First-principles data

compound, space group, system, theory, remark, result
CdGa4As4Se, R3m, holes, r²SCAN + spin-orbit coupling, "The undoped crystal's own electrons and holes change the coefficient by 10 μV/K or more up to 10¹⁸ per cm³ at 900 K, and the second set's often at heavier doping and lower temperature too. Those values hang on the gap, and on giving electrons and holes the same relaxation time. r2SCAN usually makes a gap too narrow. HSE06 gives these bands a gap of 1.04 eV", thermopower at 300 K for a doping level of 1e+18 cm⁻³ 368 μV/K; thermopower at 300 K for a doping level of 1e+19 cm⁻³ 194 μV/K; thermopower at 300 K for a doping level of 1e+20 cm⁻³ 86 μV/K; thermopower at 300 K for a doping level of 1e+21 cm⁻³ 39 μV/K
monoclinic SnZnCu2Te3Se, Cm, -, r²SCAN+rVV10, -, Cu-site V_zz -1.05 ×10²¹ V/m²; asymmetry parameter of the electric field gradient at Cu 0.27; Cu NQCC (absolute value) 5.58 MHz; highest NQR transition frequency for Cu 2.82 MHz; Zn-site V_zz -0.68 ×10²¹ V/m²; asymmetry parameter of the electric field gradient at Zn 0.27
monoclinic TaBiBa2O6, C2/m, "O-site vacancy (V_O), 8j site at (0.03, 0.27, 0.31), most favorable growth conditions for the defect", r²SCAN with HSE06 band edges, "further charges may be stable; The perfect crystal gains by a distortion that a defect or a carrier set off in another calculation, so it is probably unstable at 0 K, and these numbers are for the undistorted form", defect formation energy E^f for a mid-gap Fermi level 1.67 eV
Rb3GePSe7, P-1, "interstitial H, in the growth that favours it most", r²SCAN+rVV10 with HSE06 band edges, further charges may be stable, defect formation energy E^f for a mid-gap Fermi level 1.65 eV
monoclinic ScBiLi4O6, C2, -, r²SCAN, -, calculated minimum direct band gap with spin-orbit coupling 2.82 eV
tetragonal Fe4Nb4TaP4, I4/m, -, r²SCAN, -, largest atomic magnetic moment 2.34 μB; magnetisation μ_0M 0.00 T; magnitude of the spin polarisation P at the Fermi energy 0.00 %; energy gain of the FM state over the most stable alternative spin configuration -32 meV per magnetic atom
Ba4Ag3Al, Pmm2, -, r²SCAN, -, density of states within about 0.4 eV of the Fermi energy 0.808 states/eV per atom
monoclinic Eu2CaB10O19, C2, -, r²SCAN, -, Eu local moment 5.96 μB
cubic Ir6Pa2B, Fm-3m, -, r²SCAN, -, real part of the dielectric function at 633 nm 14; imaginary part of the dielectric constant at a wavelength of 633 nm 24
trigonal Au2AgSc3, P-3m1, -, r²SCAN, -, spectral width of the indefinite-permittivity range 0.00 eV; mean imaginary dielectric constant ε₂ due to interband transitions at wavelengths of 800 to 2500 nm 19
orthorhombic GaCo6Cu5, Cmmm, -, HSE, doubtful: it relaxed to a cell whose proportions differ from the given one's by over 8%, V/N 12.2 Å^3/atom
triclinic Sn2Ga3In2, P-1, -, r²SCAN, -, calculated bandgap energy 0.00 eV
hexagonal BeNaSb, P6_3/mmc, -, r²SCAN + spin-orbit coupling, "The undoped crystal's own electrons and holes change the coefficient by 10 μV/K or more up to 10¹⁸ per cm³ at 900 K, and the second set's often at heavier doping and lower temperature too. Those values hang on the gap, and on giving electrons and holes the same relaxation time. r2SCAN usually makes a gap too narrow. HSE06 gives these bands a gap of 1.27 eV", intrinsic electrical conductivity divided by the relaxation time at 600 K 0.00059 ×10¹⁸ per Ω m s; intrinsic electrical conductivity divided by the relaxation time at 900 K 0.029 ×10¹⁸ per Ω m s
monoclinic GaZn8Cu2, C2/m, -, r²SCAN, -, Ga NQCC (absolute value) 35.3 MHz; highest NQR transition frequency for Ga 18.4 MHz
monoclinic ordered Sr0.5Ca0.5N2, C2, -, r²SCAN, -, V/N 14.2 Å^3/atom
orthorhombic Au2Mg5, Ibam, -, r²SCAN, -, reflectivity (450 nm) 77 %; reflectivity (550 nm) 78 %; reflectivity (633 nm) 74 %; reflectivity (650 nm) 73 %
orthorhombic LaCa3S4, Cmmm, -, r²SCAN, -, maximum ρλ over the transport axes 34.1 ×10⁻¹⁶ Ω m²
monoclinic AlMg2NaSeS3, Cm, -, GGA-PBEsol, -, electron effective mass m* 0.25 mₑ
CaCdZn2S4, Amm2, +1.5% uniaxial strain along [100], GGA-PBEsol, -, static dielectric constant κ 9.1
trigonal Sn3Ti2S4Se6, P3m1, -, BEEF-vdW, -, E_f -0.66 eV/atom
C40 NbGe2 (0001) on top of trigonal Te (10-10), -, -, r²SCAN+rVV10, this method failed a lab check: work of separation, interface separation energy 1.21 J/m^2
triclinic Ga3FeLa4O12, P-1, -, r²SCAN+U, -, slope of E_g versus pressure -3.6 meV/GPa; calculated ∂E_g/∂(ln V) 0.67 eV; d(log moment)/d(log volume) 0.03; bulk modulus 184 GPa
rhombohedral NiRh3Ca2, R-3m, -1% axial strain in the [1-100] direction, r²SCAN, -, softest optical mode frequency at q = 0 (negative if unstable) 100.3 cm^-1
rhombohedral PtNiO3, R-3, -, r²SCAN+U, -, maximum phonon wavenumber 659 cm^-1; mean phonon frequency 386 cm^-1; Debye temperature Θ_D based on the mean phonon frequency ⟨ω⟩ 741 K; widest gap in the phonon density of states 107 cm^-1; zero-point vibrational energy 71.9 meV atom⁻¹; constant-volume specific heat capacity at 298 K 0.304 J/(g K)
tetragonal In4PdZr3, P4/mmm, -, r²SCAN, -, unscreened Drude plasma energy 4.22 eV; unscreened plasma energy (minimum over polarisation directions) 3.59 eV; lowest plasmon energy ħω_pl 14.10 eV; solar absorptance α_s (opaque) 45 %; light transmittance τ_v of a 10 nm layer 28 %; spectral width of the indefinite-permittivity range 0.00 eV
tetragonal AlGa2AsSb2, I-4m2, -3% axial strain in the [110] direction, PET-OMat-S (machine-learned potential), -, V/N 22.2 Å^3/atom
trigonal GaIn2N2As, P3m1, -, PET-OMat-S (machine-learned potential), -, softest optical mode frequency at q = 0 (negative if unstable) 25.02 cm^-1
Ag (111)/monolayer WSe2, -, -, r²SCAN+rVV10, -, unrelaxed W_sep 0.624 J/m^2; interfacial spacing 2.848 angstrom; WF of the contact 4.564 eV; E_vac(with sheet) − E_vac(without sheet) -0.547 eV
monoclinic BiNa3O4, P2/c, -, HSE, -, "lattice thermal conductivity along the a axis at 300 K from the Boltzmann transport equation with HSE06 2.52 W m-1 K-1; κ_L along b at 300 K (BTE, HSE06) 2.03 W m-1 K-1; component of the lattice thermal conductivity tensor along c at 300 K (DFT-HSE06, BTE) 3.01 W m-1 K-1; Λ_50 at 300 K (phonon BTE, HSE06) 19.5 nm; isotopically pure mean κ_L at 300 K (HSE06, BTE) 2.51 W m-1 K-1; τ_4ph⁻¹/τ_tot⁻¹ for heat-carrying phonons at T = 300 K (HSE06, Boltzmann equation) 14.3 %"
Ni3Mg2Si Laves phase, -, -, r²SCAN, -, Mg-site V_zz -0.51 ×10²¹ V/m²; asymmetry parameter of the electric field gradient at Mg 0.00; Mg NQCC (absolute value) 2.46 MHz; highest NQR transition frequency for Mg 0.737 MHz; Ni-site V_zz -3.93 ×10²¹ V/m²; asymmetry parameter of the electric field gradient at Ni 0.98
Cu3MgFe4O12, Im-3, -, r²SCAN+U, "metallic, and in good metals electrons carry most of the heat", bulk/shear modulus ratio 2.35; longitudinal acoustic velocity 7.68 km/s; S-wave velocity V_S 4.00 km/s; average sound speed v_avg 4.48 km/s; Debye temperature θ_D 624 K; κ_min 1.9 W m-1 K-1
orthorhombic Ga3Rh4Nb, Pmmm, -, r²SCAN, -, E_f -0.60 eV/atom